crystal; symmetry; system; method; remark; result
Mn-Ni-Rh compound MnNi6Rh2; C2/m; -; DFT (r2SCAN); -; total magnetic moment per atom 1.1 μ_B/atom
molybdenum cobalt germanide MoCo2Ge3; Pmc2_1; -; DFT (r2SCAN); -; worst-axis resistivity scaling figure of merit ρ0 × λ 329 ×10⁻¹⁶ Ω m²
RbNaZn2P2; P-3m1; P vacancy, in the growth that favours it most; r2SCAN with HSE06 band edges; further charges may be stable; formation energy (charge -3, Fermi level at VBM) 7.45 eV
Mg3SeS2; P-3m1; (01-13) surface plane; r2SCAN+rVV10; -; specific surface energy 0.7 J/m2
K2Np3O8(SeO3)2; P-1; -; r2SCAN+U; -; "energy above the hull (EAH) 0.0 meV atom⁻¹; theoretical density 5.44 g/cm³"
cesium lanthanum protactinium selenide Cs4La3PaSe8; R-3m; -; r2SCAN+rVV10; -; "5f orbital population per Pa atom (occupied states) 1.9; Pa 5f-band center vs. EF (occupied states) -1.08 eV; 4p orbital population per Se atom (occupied states) 4.8; Se 4p-band center vs. EF (occupied states) -3.65 eV"
Ho2O2(SO4); C2/c; free carriers (electrons); hybrid DFT (HSE06); -; "thermopower at 900 K for a doping level of 1e+18 cm⁻³ -659 uV/K; thermopower at 900 K for a doping level of 1e+19 cm⁻³ -461 uV/K; thermopower at 900 K for a doping level of 1e+20 cm⁻³ -267 uV/K; thermopower at 900 K for a doping level of 1e+21 cm⁻³ -97 uV/K"
CsNbB2O6; Pmn2_1; B-site Si (SiB); r2SCAN with HSE06 band edges; -; "zero-phonon line energy E_ZPL for capture of a hole by the defect with charge 0 4.13 eV; lattice relaxation energy for hole capture by the 0 charge state 0.97 eV; ⟨ħω⟩ (h⁺ capture, initial q = 0) 102 meV; classical activation energy for non-radiative capture of a hole by the defect with charge 0 2.56 eV; vertical emission energy for radiative hole capture by the 0 state 3.16 eV; luminescence band width at 300 K for capture of a hole by the defect with charge 0 0.76 eV"